Calculated properties

Within HSE06 + SOC, electrons in AgTaTeO6 (space group P-31c) is found to have a maximum PF/τ at 300 K of 10 ×10¹⁰ W/(m K² s), a maximum PF/τ at 600 K of 21 ×10¹⁰ W/(m K² s) and a maximum PF/τ at 900 K of 30 ×10¹⁰ W/(m K² s).
Within r2SCAN + SOC, free holes in SrMo2O4(AsO4)2 (space group P21/c, No. 14) (remark: The holes are so heavy that they may hop rather than move in bands, which the calculation assumes) is found to have a maximum PF/τ at 300 K of 6.6 ×10¹⁰ W/(m K² s) and a maximum PF/τ at 600 K of 7.0 ×10¹⁰ W/(m K² s).
Electrons in Zn4B6O12Te (space group I-43m) was studied in r2SCAN + SOC, where its maximum PF/τ at 300 K equals 2.7 ×10¹⁰ W/(m K² s), its maximum PF/τ at 600 K equals 7.3 ×10¹⁰ W/(m K² s) and its maximum PF/τ at 900 K equals 13 ×10¹⁰ W/(m K² s).
Within r2SCAN + SOC, free holes in Sn2Sb2Te5 (space group P-3m1, No. 164) (remark: The undoped crystal's own electrons and holes change the coefficient by 10 μV/K or more up to 10¹⁸ per cm³ at 300 K, up to 10¹⁹ at 600 K and up to 10²⁰ at 900 K, and the second set's often at heavier doping and lower temperature too. Those values hang on the gap, and on giving electrons and holes the same relaxation time. r2SCAN usually makes a gap too narrow. HSE06 gives these bands a gap of 0.15 eV) is found to have a maximum PF/τ at 300 K of 29 ×10¹⁰ W/(m K² s) and a maximum PF/τ at 600 K of 54 ×10¹⁰ W/(m K² s).
Within r2SCAN + SOC, conduction electrons in Ba6Sc2W3O18 (space group R-3m, No. 166) is found to have a maximum PF/τ at 300 K of 19 ×10¹⁰ W/(m K² s), a maximum PF/τ at 600 K of 22 ×10¹⁰ W/(m K² s) and a maximum PF/τ at 900 K of 23 ×10¹⁰ W/(m K² s).
Within r2SCAN + SOC, conduction electrons in YB2C2 (space group P4/mbm, No. 127) (remark: The undoped crystal's own electrons and holes change the coefficient by 10 μV/K or more up to 10²⁰ per cm³ at 300 K, up to 10²¹ at 600 K and up to 10²¹ at 900 K, and the second set's often at heavier doping and lower temperature too. Those values hang on the overlap, and on giving electrons and holes the same relaxation time. r2SCAN can close a real gap. HSE06 gives these bands no gap) is found to have a maximum PF/τ at 300 K of 1.2 ×10¹⁰ W/(m K² s), a maximum PF/τ at 600 K of 5.1 ×10¹⁰ W/(m K² s) and a maximum PF/τ at 900 K of 9.9 ×10¹⁰ W/(m K² s).
Free holes in tantalum oxide nitride (space group I41md, No. 109) was studied in r2SCAN + SOC, where its (PF/τ)_max (600 K, abs(S) ≥ 100 μV/K) equals 24 ×10¹⁰ W/(m K² s).
Free holes in teepleite (Na2[B(OH)4]Cl) was studied in HSE06 + SOC, where its maximum PF/τ at 300 K equals 12 ×10¹⁰ W/(m K² s), its maximum PF/τ at 600 K equals 18 ×10¹⁰ W/(m K² s) and its maximum PF/τ at 900 K equals 19 ×10¹⁰ W/(m K² s).
Within HSE06 + SOC, holes in CaAl2C2 (space group P-3m1) is found to have a maximum PF/τ at 300 K of 20 ×10¹⁰ W/(m K² s), a maximum PF/τ at 600 K of 53 ×10¹⁰ W/(m K² s) and a maximum PF/τ at 900 K of 85 ×10¹⁰ W/(m K² s).
Conduction electrons in lead diselenide (space group I4/mcm, No. 140) was studied in HSE06 + SOC, where its maximum PF/τ at 300 K equals 3.9 ×10¹⁰ W/(m K² s), its maximum PF/τ at 600 K equals 12 ×10¹⁰ W/(m K² s) and its maximum PF/τ at 900 K equals 21 ×10¹⁰ W/(m K² s).
Within HSE06 + SOC, free holes in spinel MgRh2O4 is found to have a maximum PF/τ at 300 K of 23 ×10¹⁰ W/(m K² s), a maximum PF/τ at 600 K of 30 ×10¹⁰ W/(m K² s) and a maximum PF/τ at 900 K of 29 ×10¹⁰ W/(m K² s).
Conduction electrons in SnTeSe4 (space group C2/m, No. 12) was studied in HSE06 + SOC, where its maximum PF/τ at 300 K equals 9.4 ×10¹⁰ W/(m K² s), its maximum PF/τ at 600 K equals 28 ×10¹⁰ W/(m K² s) and its maximum PF/τ at 900 K equals 48 ×10¹⁰ W/(m K² s).
Within HSE06 + SOC, electrons in GaAl2Te3 (space group C2/m) is found to have a maximum PF/τ at 300 K of 17 ×10¹⁰ W/(m K² s), a maximum PF/τ at 600 K of 47 ×10¹⁰ W/(m K² s) and a maximum PF/τ at 900 K of 75 ×10¹⁰ W/(m K² s).
Conduction electrons in BaSn2IF5 (space group Pmma, No. 51) was studied in r2SCAN + SOC, where its (PF/τ)_max (300 K, abs(S) ≥ 100 μV/K) equals 3.5 ×10¹⁰ W/(m K² s).
Within r2SCAN + SOC, conduction electrons in Sn3TeS8 (space group R-3m, No. 166) (remark: The undoped crystal's own electrons and holes change the coefficient by 10 μV/K or more up to 10¹⁸ per cm³ at 600 K and up to 10¹⁹ at 900 K, and the second set's often at heavier doping and lower temperature too. Those values hang on the gap, and on giving electrons and holes the same relaxation time. r2SCAN usually makes a gap too narrow. HSE06 gives these bands a gap of 0.96 eV) is found to have a maximum PF/τ at 300 K of 5.7 ×10¹⁰ W/(m K² s), a maximum PF/τ at 600 K of 16 ×10¹⁰ W/(m K² s) and a maximum PF/τ at 900 K of 28 ×10¹⁰ W/(m K² s).
Within HSE06 + SOC, conduction electrons in CuGaGeS4 (space group I-4, No. 82) is found to have a (PF/τ)_max (600 K, abs(S) ≥ 100 μV/K) of 22 ×10¹⁰ W/(m K² s).
Free holes in Sr2InSbO6 (space group P21/c, No. 14) was studied in HSE06 + SOC, where its maximum PF/τ at 300 K equals 16 ×10¹⁰ W/(m K² s), its maximum PF/τ at 600 K equals 27 ×10¹⁰ W/(m K² s) and its maximum PF/τ at 900 K equals 28 ×10¹⁰ W/(m K² s).
Conduction electrons in gunningite (ZnSO4·H2O) was studied in r2SCAN + SOC, where its maximum PF/τ at 300 K equals 2.9 ×10¹⁰ W/(m K² s), its maximum PF/τ at 600 K equals 8.2 ×10¹⁰ W/(m K² s) and its maximum PF/τ at 900 K equals 15 ×10¹⁰ W/(m K² s).
Conduction electrons in Sm4N2S3 (space group C2/m, No. 12) was studied in r2SCAN + SOC, where its maximum PF/τ at 300 K equals 9.9 ×10¹⁰ W/(m K² s), its maximum PF/τ at 600 K equals 19 ×10¹⁰ W/(m K² s) and its maximum PF/τ at 900 K equals 26 ×10¹⁰ W/(m K² s).
Within HSE06 + SOC, free holes in LiBrO4·3H2O (space group P63mc, No. 186) is found to have a maximum PF/τ at 300 K of 11 ×10¹⁰ W/(m K² s), a maximum PF/τ at 600 K of 18 ×10¹⁰ W/(m K² s) and a maximum PF/τ at 900 K of 20 ×10¹⁰ W/(m K² s).
Within r2SCAN + SOC, free holes in Hg2P2O7·2H2O (space group P-1, No. 2) (remark: The holes are so heavy that they may hop rather than move in bands, which the calculation assumes) is found to have a maximum PF/τ at 300 K of 6.5 ×10¹⁰ W/(m K² s), a maximum PF/τ at 600 K of 6.3 ×10¹⁰ W/(m K² s) and a maximum PF/τ at 900 K of 6.1 ×10¹⁰ W/(m K² s).
Within r2SCAN + SOC, free holes in lutetium orthoaluminate (space group I4/mcm, No. 140) is found to have a maximum PF/τ at 300 K of 35 ×10¹⁰ W/(m K² s), a maximum PF/τ at 600 K of 63 ×10¹⁰ W/(m K² s) and a maximum PF/τ at 900 K of 74 ×10¹⁰ W/(m K² s).
Within r2SCAN + SOC, holes in Ba2ZnMoO6 (space group Fm-3m) is found to have a maximum PF/τ at 300 K of 64 ×10¹⁰ W/(m K² s), a maximum PF/τ at 600 K of 100 ×10¹⁰ W/(m K² s) and a maximum PF/τ at 900 K of 110 ×10¹⁰ W/(m K² s).
Within r2SCAN + SOC, free holes in kravtsovite (PdAg2S) (remark: The undoped crystal's own electrons and holes change the coefficient by 10 μV/K or more up to 10²¹ per cm³ at 300 K, up to 10²¹ at 600 K and up to 10²¹ at 900 K, and the second set's often at heavier doping and lower temperature too. Those values, of which some even have their sign reversed, hang on the overlap, and on giving electrons and holes the same relaxation time. r2SCAN can close a real gap. HSE06 gives these bands no gap) is found to have a maximum PF/τ at 600 K of 0.0026 ×10¹⁰ W/(m K² s) and a maximum PF/τ at 900 K of 0.20 ×10¹⁰ W/(m K² s).
Holes in Bi3In5S12 (space group C2/m) was studied in HSE06 + SOC, where its maximum PF/τ at 300 K equals 5.6 ×10¹⁰ W/(m K² s), its maximum PF/τ at 600 K equals 7.2 ×10¹⁰ W/(m K² s) and its maximum PF/τ at 900 K equals 8.2 ×10¹⁰ W/(m K² s).
Free holes in lead zirconium oxide (space group Cm, No. 8) was studied in HSE06 + SOC, where its (PF/τ)_max (300 K, abs(S) ≥ 100 μV/K) equals 8.0 ×10¹⁰ W/(m K² s).
Free holes in cobalt monoboride (space group Pnma, No. 62) was studied in r2SCAN + SOC (remark: The undoped crystal's own electrons and holes change the coefficient by 10 μV/K or more up to 10²¹ per cm³ at 300 K, up to 10²¹ at 600 K and up to 10²¹ at 900 K, and the second set's often at heavier doping and lower temperature too. Those values, of which some even have their sign reversed, hang on the overlap, and on giving electrons and holes the same relaxation time. r2SCAN can close a real gap. HSE06 gives these bands a gap of 0.11 eV), where its maximum PF/τ at 300 K equals 18 ×10¹⁰ W/(m K² s), its maximum PF/τ at 600 K equals 16 ×10¹⁰ W/(m K² s) and its maximum PF/τ at 900 K equals 2.6 ×10¹⁰ W/(m K² s).
Within HSE06 + SOC, conduction electrons in ZrGeTe4 (space group Cmc21, No. 36) is found to have a (PF/τ)_max (300 K, abs(S) ≥ 100 μV/K) of 7.0 ×10¹⁰ W/(m K² s).
Within r2SCAN + SOC, free holes in Ba3Si2As4 (space group C2/c, No. 15) (remark: The undoped crystal's own electrons and holes change the coefficient by 10 μV/K or more up to 10¹⁹ per cm³ at 900 K, and the second set's often at heavier doping and lower temperature too. Those values hang on the gap, and on giving electrons and holes the same relaxation time. r2SCAN usually makes a gap too narrow. HSE06 gives these bands a gap of 1.32 eV) is found to have a maximum PF/τ at 300 K of 13 ×10¹⁰ W/(m K² s), a maximum PF/τ at 600 K of 20 ×10¹⁰ W/(m K² s) and a maximum PF/τ at 900 K of 24 ×10¹⁰ W/(m K² s).